Simulation summary

## Ag1 Cs2 F6 K1 (Fm3̄m)
DFT (r2SCAN) results
rms displacement along one axis at 298 K (Cs): 0.148 Å
rms displacement along one axis at 298 K (K): 0.111 Å
rms displacement along one axis at 298 K (Ag): 0.095 Å
rms displacement along one axis at 298 K (F): 0.180 Å

## As1 Bi1 Ni1 O5 (P1̄)
r2SCAN+U results
rms displacement along one axis at 298 K (Bi): 0.081 Å
rms displacement along one axis at 298 K (Ni): 0.077 Å
rms displacement along one axis at 298 K (As): 0.071 Å
rms displacement along one axis at 298 K (O): 0.093 Å

## RbNa7Co2O6 (C2/m)
r2SCAN+U results
rms displacement along one axis at 298 K (Rb): 0.176 Å
rms displacement along one axis at 298 K (Na): 0.124 Å
rms displacement along one axis at 298 K (Co): 0.099 Å
rms displacement along one axis at 298 K (O): 0.114 Å

## Cd1 Cs1 Gd1 Te3 (Cmcm)
r2SCAN+rVV10 results
rms displacement along one axis at 298 K (Cs): 0.162 Å
rms displacement along one axis at 298 K (Gd): 0.116 Å
rms displacement along one axis at 298 K (Cd): 0.134 Å
rms displacement along one axis at 298 K (Te): 0.120 Å

## La1 Mn1 O6 Sb1 (P312)
r2SCAN+U results
rms displacement along one axis at 298 K (La): 0.078 Å
rms displacement along one axis at 298 K (Mn): 0.063 Å
rms displacement along one axis at 298 K (Sb): 0.061 Å
rms displacement along one axis at 298 K (O): 0.085 Å

## Li1 S3 Sb1 Sr1 (P2₁/c)
DFT (r2SCAN) results
rms displacement along one axis at 298 K (Li): 0.171 Å
rms displacement along one axis at 298 K (Sr): 0.117 Å
rms displacement along one axis at 298 K (Sb): 0.112 Å
rms displacement along one axis at 298 K (S): 0.123 Å

## La2 O4 Sr1 (Pnma)
DFT (r2SCAN) results
rms displacement along one axis at 298 K (Sr): 0.099 Å
rms displacement along one axis at 298 K (La): 0.077 Å
rms displacement along one axis at 298 K (O): 0.102 Å